Compound & Symmetry & Case & Theory & Remark & Result & expt. \\
\hline
As2S5 & Fdd2 & (100) surface, ending in AsS over S & r2SCAN+rVV10 & - & surface energy 0.3 J/m^2 & - \\
Hf2Ge & I4/mcm & - & r²SCAN & - & cell volume per atom 19 Å^3/atom & - \\
tetragonal CaPdAu6 & #139 & - & PBEsol & - & bulk elastic modulus 140 GPa & - \\
bilayer with GaS on top of MoSTe & - & - & r2SCAN+rVV10 & - & interface binding energy 14.8 meV/Å^2; d_interlayer 3.73 Å; potential step due to the interface dipole 0.000657 eV & - \\
Ge/MgS heterojunction, coherently strained to (110)-oriented GaAs & - & - & HSE06 with spin–orbit coupling & this method failed a lab check: barrier for electrons & barrier height for electrons going from Ge to MgS 0.505 eV & - \\
tetragonal Bi2Te3 & #109 & - & r²SCAN & doubtful: it relaxed to a cell whose proportions differ from the given one's by over 8% & strong-absorption onset (α = 10 μm⁻¹) 1.222 eV; power reflection coefficient at 589 nm 41.80 %; refractive index n (λ = 589 nm) 3.688; optical constant k at λ = 589 nm 1.836; refractive index n (λ = 193 nm) 1.081; optical constant k at λ = 193 nm 1.652 & Bi2Te3 (R-3m): refractive index = 9.2 \\
monoclinic Ag2CdGeTe3Se & #8 & - & r2SCAN+rVV10 & - & computed band gap 0.2 eV & - \\
tetragonal Rb2CuAuBr2Cl4 & #139 & - & r2SCAN+rVV10 & - & absolute value of eQV_zz/h at the copper nucleus 21.2 MHz; highest zero-field quadrupole resonance frequency of the Cu nuclei 10.6 MHz; electric field gradient Vzz at Br 28.1 ×10²¹ V/m²; Br-site field-gradient asymmetry parameter 0.00; absolute value of eQV_zz/h at the bromine nucleus 210 MHz; highest zero-field quadrupole resonance frequency of the Br nuclei 105 MHz & - \\
Zr3CoZn2 & P4/mmm & - & HSE06 & not the ground state; doubtful; without LO-TO splitting & highest optical phonon frequency at Γ 224 cm^-1 & - \\
tetragonal AgIn2Ga2 & #127 & - & r²SCAN & - & DOS(EF) 0.39 per eV per atom & - \\
monoclinic CaSn5Se6 & #12 & - & r2SCAN+rVV10 & - & distance between the nearest tin and selenium atoms 2.95 Å; distance between the nearest calcium and selenium atoms 2.96 Å & - \\
monoclinic RbLiYCl5 & #15 & - & HSE06 & - & computed band gap 6.2 eV & - \\
tetragonal Ba2LaCu2VO8 & #123 & - & r²SCAN & has imaginary modes; may be too low, without LO-TO splitting & maximum phonon frequency 735 cm^-1 & - \\
hexagonal Sc2Ni3Zn & #194 & - & r²SCAN & - & E_f -0.5 eV atom⁻¹ & - \\
orthorhombic CsCdPuSe3 & #63 & - & r2SCAN+rVV10 & - & me* 4.30 m_e & - \\
low-temperature Mn4Al11 & - & dilute Ta dopant & r²SCAN & it replaces Mn; with a chemical potential of -0.59 eV for the replaced atom & solution energy relative to the elemental solute 0.06 eV & - \\
tetragonal NbV3Mo4 & #123 & - & r²SCAN & - & reflectance at 450 nm 57 %; reflectance at 550 nm 61 %; reflectance at 633 nm 60 %; reflectance at 650 nm 60 % & - \\
rhombohedral Na3InCl6 & #148 & - & WC & - & E_f -1.6 eV atom⁻¹ & - \\
hexagonal Zr6RuSb2 & #189 & - & r²SCAN & - & net magnetization 0.0 μB per atom & - \\
orthorhombic ordered Sn0.5Ge0.5S & #26 & - & HSE06 & - & computed band gap 1.3 eV & - \\
La2Ti3O9 & P-1 & - & r²SCAN & - & electron Fröhlich coupling constant 5.50; Fröhlich polaron coupling constant for holes 6.36; average LO phonon energy 62 meV & - \\
rhombohedral YBiO3 & #148 & - & r²SCAN & - & mean Bader charge on yttrium atoms 2.22 e; mean Bader charge on bismuth atoms 1.88 e; mean Bader charge on oxygen atoms -1.37 e & - \\
tetragonal TiSn4O10 & #136 & temperature: 300 & PBEsol & - & c-axis lattice thermal conductivity at 300 K (BTE, PBEsol) 18.47 W m⁻¹ K⁻¹ & - \\
orthorhombic Ba2LaF7 & #71 & - & PBE0 & the crystal is unstable & reaction energy for HF release by water vapor 0.79 eV per HF & - \\